First-principles data

r²SCAN predicts that Be4Si2O9H2 in Cmc21 has a r2SCAN-calculated gap in the absence of spin-orbit effects of 6.62 eV.
r²SCAN gives Cr2BaK2O8 in R-3m a r2SCAN-calculated gap in the absence of spin-orbit effects of 3.23 eV.
r²SCAN gives Sn3O2F2 in Pnma a r2SCAN-calculated gap in the absence of spin-orbit effects of 2.69 eV.
r²SCAN gives InRbFr2F6 in Fm-3m a r2SCAN-calculated gap in the absence of spin-orbit effects of 6.13 eV.